crystal; space group; functional; remark; result
monoclinic Dy2UC3; C2/m, monoclinic; DFT (r2SCAN); -; "ρ_calc 10.38 g cm⁻³; decomposition energy (negative if stable) -12 meV per atom; DOS at E_F 0.06 per eV per atom"
orthorhombic BaPt5Ge2; Immm, orthorhombic; DFT (r2SCAN); -; "ρ_calc 14.21 g cm⁻³; decomposition energy (negative if stable) 29 meV per atom; energy of cohesion 5.40 eV atom⁻¹; DOS at E_F 0.33 per eV per atom"
triclinic MnZnF4; P-1, triclinic; hybrid DFT (HSE06); not the ground state; "ρ_calc 4.412 g cm⁻³; mean nearest-neighbour distance 2.036 angstrom; lattice parameter a 7.160 angstrom; b lattice parameter 7.156 angstrom; lattice constant c 7.530 angstrom"
amorphous Pb-Al-La-Te-O (cation ratio Pb:Al:La:Te = 19:15:15:51); -; r2SCAN+rVV10; a learned potential made the glass; density d 5.90 g cm⁻³
amorphous Sn-Zn-W-Si-O (cation ratio Sn:Zn:W:Si = 46:28:17:9); -; r2SCAN+rVV10; a learned potential made the glass; "volumetric mass density 6.016 g cm⁻³; modulus of elasticity 86.147 GPa; mean cationic coordination number ⟨CN⟩ 5.091; average bond length 1.975 angstrom; formation energy per atom -1.926 eV atom⁻¹"
rhombohedral ErInTe2; R-3m, rhombohedral; DFT (r2SCAN); -; "ρ_calc 6.66 g cm⁻³; decomposition energy (negative if stable) 25 meV per atom"
Nb4Re2N; Fd-3m; DFT (r2SCAN); -; "ρ_calc 11.76 g cm⁻³; decomposition energy (negative if stable) 203 meV per atom; energy of cohesion 6.97 eV atom⁻¹; DOS at E_F 0.95 per eV per atom"
hexagonal Nb3VBe4B4; P-6m2, hexagonal; DFT (r2SCAN); -; "ρ_calc 5.82 g cm⁻³; decomposition energy (negative if stable) 54 meV per atom; energy of cohesion 5.97 eV atom⁻¹; DOS at E_F 0.10 per eV per atom"
tetragonal AuZnAl4; I41/amd, tetragonal; DFT (r2SCAN); -; "ρ_calc 5.825 g cm⁻³; mean nearest-neighbour distance 2.567 angstrom; lattice parameter a 5.934 angstrom; lattice constant c 11.99 angstrom; avg. NN distance at the Au site (8 neighbors) 2.596 angstrom"
amorphous Co62P24Si14; -; DFT (r2SCAN); a learned potential made the glass; "volumetric mass density 7.203 g cm⁻³; mean coordination number (MCN) 11.43; average bond length 2.467 angstrom; formation energy per atom -0.255 eV atom⁻¹"
monoclinic Nb2WS6; C2/m, monoclinic; r2SCAN+rVV10; -; ρ_calc 5.33 g cm⁻³
cubic TaFe4Au; F-43m, cubic; DFT (r2SCAN); -; ρ_calc 12.4 g cm⁻³
amorphous P-doped SiO2 (16 cation % P); -; r2SCAN+rVV10; a learned potential made the glass; "volumetric mass density 2.289 g cm⁻³; modulus of elasticity 59.262 GPa; mean cationic coordination number ⟨CN⟩ 4.015; average bond length 1.611 angstrom; formation energy per atom -2.816 eV atom⁻¹"
rhombohedral calcium nitride bromide (Ca2NBr); R-3m, rhombohedral; DFT (r2SCAN); -; "ρ_calc 3.55 g cm⁻³; decomposition energy (negative if stable) -126 meV per atom; energy of cohesion 4.21 eV atom⁻¹"
PbSnO2; Pmmn; r2SCAN+rVV10; -; "ρ_calc 7.14 g cm⁻³; decomposition energy (negative if stable) 364 meV per atom; energy of cohesion 4.17 eV atom⁻¹"
MgNbMoO6; P42nm; r2SCAN+U; -; ρ_calc 5.08 g cm⁻³